First-principles data

AgInSn5 (P4/mmm) by r²SCAN+SOC → density of states within about 0.2 eV of the Fermi energy 0.506 states/eV per atom
CSbV2 (P6_3/mmc), +3% (0001) biaxial strain by DFT (PBEsol) → computed band-gap energy 0.00 eV
rock-salt GaTe, +0.75% (001) biaxial strain by DFT (r2SCAN) → minimum optical phonon frequency ω_min at the Γ point (imaginary modes negative) 60.07 1/cm
CrMo2Se2Te4 (R3m) by r²SCAN+rVV10 → enthalpy of formation -0.37 eV per atom
AsRhSb (P2_1/c) by r²SCAN + SOC (remark: The undoped crystal's own electrons and holes change the coefficient by 10 μV/K or more up to 10¹⁹ per cm³ at 600 K and up to 10²⁰ at 900 K, and the second set's often at heavier doping and lower temperature too. Those values hang on the gap, and on giving electrons and holes the same relaxation time. r2SCAN usually makes a gap too narrow. HSE06 gives these bands a gap of 0.59 eV) → σ/τ (undoped, best-conducting axis, 300 K) 0.0027 ×10¹⁸ per Ω m s, σ/τ (undoped, best-conducting axis, 600 K) 0.39 ×10¹⁸ per Ω m s, σ/τ (undoped, best-conducting axis, 900 K) 2.7 ×10¹⁸ per Ω m s, undoped conductivity-to-relaxation-time ratio in the second most conductive principal direction at 300 K 0.0021 ×10¹⁸ per Ω m s, undoped conductivity-to-relaxation-time ratio in the second most conductive principal direction at 600 K 0.29 ×10¹⁸ per Ω m s, undoped conductivity-to-relaxation-time ratio in the second most conductive principal direction at 900 K 2.0 ×10¹⁸ per Ω m s
(001) C4Ta5Ti surface (C2/m), terminated by half a plane of Ta, with Ta and C beneath by DFT (r2SCAN) → mean in-plane tensile surface stress 1.6 N/m
Ba5IrAg2 (C2/c) by DFT (r2SCAN) → electronic DOS at the Fermi energy 0.56 per eV per atom
AlNi6Sc5 (Immm) by DFT (r2SCAN) → absorption cross section per unit volume of a small sphere in water from 400 to 700 nm 19 μm²/μm³, absorption cross section per unit volume of a small sphere in water from 700 to 1350 nm 9.1 μm²/μm³
Ba2Cu(BO3)2 (C2/m), (001) surface, ending in Ba over 2 O by DFT (r2SCAN) → sphere-integrated magnetisation of the outermost copper atoms 0.62 μB
In0.6875Ga0.3125As0.75P0.25–InxGa1−xP (x = 0.9375) heterointerface, (001) orientation, at the in-plane lattice constant of InP by HSE06 + SOC → CBM of In0.9375Ga0.0625P relative to In0.6875Ga0.3125As0.75P0.25 0.291 eV, VBM of In0.6875Ga0.3125As0.75P0.25 relative to In0.9375Ga0.0625P 0.351 eV, computed band gap E_g of In0.6875Ga0.3125As0.75P0.25 0.723 eV, computed band gap E_g of In0.9375Ga0.0625P 1.36 eV
Hf2Rh6B (Fm-3m) by DFT (r2SCAN) → enthalpy of formation -0.91 eV per atom
In3LaPt (I4mm) by DFT (r2SCAN) → PDOS(E_F) of lanthanum 5d orbitals per eV per atom of La 0.76, PDOS(E_F) of lanthanum 4f orbitals per eV per atom of La 0.11, PDOS(E_F) of platinum 5d orbitals per eV per atom of Pt 0.24, PDOS(E_F) of indium 5s orbitals per eV per atom of In 0.050, PDOS(E_F) of indium 5p orbitals per eV per atom of In 0.32
Ag2LaSn (P6_3/mmc) by DFT (r2SCAN) → PDOS(E_F) of lanthanum 5d orbitals per eV per atom of La 1.52, PDOS(E_F) of lanthanum 4f orbitals per eV per atom of La 0.12, PDOS(E_F) of silver 4d orbitals per eV per atom of Ag 0.086, PDOS(E_F) of tin 5s orbitals per eV per atom of Sn 0.024, PDOS(E_F) of tin 5p orbitals per eV per atom of Sn 0.85
C8H6BrN3O2 (P-1), -2.4% (001) biaxial strain by HSE06+D3(BJ) → computed band-gap energy 3.91 eV
Ba3Zn2 (P4/mmm) by DFT (r2SCAN) → unscreened plasma frequency 3.16 eV, rms band velocity at the Fermi level 4.28 ×10⁵ m/s, figure of merit ρ_0λ 22.5 ×10⁻¹⁶ Ω m², minimum plasma frequency 1.89 eV, maximum plasma frequency 3.63 eV, electrical resistivity times electron mean free path (ρ·λ) for transport along the best axis 17.1 ×10⁻¹⁶ Ω m²
In5Sc4Y (P4/mmm) by DFT (r2SCAN) → ⟨V_Bader⟩(Y) 18.2 Å^3, ⟨V_Bader⟩(Sc) 13.9 Å^3, ⟨V_Bader⟩(In) 31.4 Å^3
Br6CeSc2 (C2/m) by r²SCAN+rVV10 → distance to the convex hull 68 meV/atom, atomization energy per atom 4.21 eV per atom, ρ 4.58 g/cm3
Mn2NTi4 (Fd-3m) by DFT (r2SCAN) → ρ 5.52 g/cm3, formation energy ΔE_cp relative to the most competing phases 34 meV/atom, atomization energy per atom 4.94 eV per atom, DOS at the Fermi level 0.63 per eV per atom
LaPu2Rb3Te6 (C2/m) by r²SCAN+rVV10 → distance to the convex hull 0.0 meV/atom, atomization energy per atom 3.98 eV per atom, ρ 5.82 g/cm3
LiGdZn2N16H32Cl8 (P2/m) by harmonic phonons (r²SCAN+rVV10, with PBEsol's Born charges) → r2SCAN wavenumber of the lowest Γ-point optical phonon (negative when imaginary) -64 1/cm, ω_max(Γ) (r2SCAN, no LO-TO splitting) 3508 1/cm, r2SCAN frequency of the softest cell-doubling mode (imaginary shown as negative) -71 1/cm, max. imag. phonon freq. (r2SCAN, listed as negative, 0 if none) -71 1/cm, ω_max (r2SCAN) 3509 1/cm
AsNa3Sb2Sr3 (P-62m) by r²SCAN+rVV10 → density of states effective mass for electrons 0.52 m₀, 300 K effective density of conduction-band states N_C 9.3e+18 cm^-3, spacing of the two lowest CBs 0.02 eV, hole effective mass 0.39 m₀, hole density-of-states effective mass 0.68 m₀, valence band effective density of states N_v at 300 K 1.4e+19 cm^-3
CsI, neutral point defect V(I), CsCl-type, q=0, unpaired electrons: 1 by CCSD(T) embedded in RPA+ (remark: this method missed its lab check) → energy of formation taking half the total energy of an isolated I2 molecule as the reference 4.34 eV
O4Pb3 (P4_2/mbc) by strained cells' stresses (r²SCAN) → P-wave modulus (AMSET input) 61 GPa
chalcopyrite LiInTe2 (I-42d) by r²SCAN+D3 → mean atomic volume 32.6 Å3/atom